First-principles data

[PBEsol+D3(BJ)] MgSiO3 in Pmma: volume of the unit cell = 104.4 Å³, number of atoms in the cell = 10, volume per atom = 10.44 Å³